Simulation summary

Calculations on Rb2HgPtCl6 (rubidium mercury platinum chloride) [I4/mmm] with r²SCAN yield a volume of the conventional unit cell of 592.2 Å³, a number of formula units Z of 2 and a volume per atom of 29.61 Å³.

With r²SCAN+rVV10, we obtain for intermetallic Au4Sn2Bi3 [C2/m] a volume of the conventional unit cell of 443.9 Å³ and a number of formula units Z of 2.

Calculations on Al4Ga2N3P3 [Cm] with HSE06+D3(BJ) yield a volume of the conventional unit cell of 353.6 Å³, a number of atoms in the cell of 24 and a volume per atom of 14.74 Å³.

Calculations on Al5SbP3As [P1] with GGA-PBE yield a volume of the conventional unit cell (10 atoms) of 229.8 Å³ and a volume per atom of 22.98 Å³.

Calculations on intermetallic Ti5VIr2 [P-4m2] with r²SCAN yield a volume of the conventional unit cell (8 atoms) of 122.1 Å³.

With r²SCAN, we obtain for intermetallic Fe3Ir13 [Im-3m] a volume of the conventional unit cell of 445.1 Å³, a number of formula units Z of 2 and a volume per atom of 13.91 Å³.

With r²SCAN, we obtain for ordered ZnS0.25Se0.5Te0.25 [Pmm2] a volume of the conventional unit cell of 186.2 Å³ and a number of atoms in the cell of 8.

With SCAN+rVV10, we obtain for ZrInSe (zirconium indium selenide) [P4/nmm] a volume of the conventional unit cell (Z = 2) of 129.1 Å³ and a volume per atom of 21.51 Å³.

Calculations on intermetallic NbCu2 [I4/mmm] with r²SCAN yield a volume of the conventional unit cell of 82.20 Å³ and a number of atoms in the cell of 6.

With MS2, we obtain for rock-salt PbSe [Fm-3m] a volume of the conventional unit cell (8 atoms) of 229.0 Å³.

Calculations on antifluorite K2Te with r²SCAN yield a volume of the conventional unit cell (12 atoms) of 548.7 Å³.

With HSE12s, we obtain for Y4Zr4PbSb3 [I4mm] a volume of the conventional unit cell (24 atoms) of 617.3 Å³.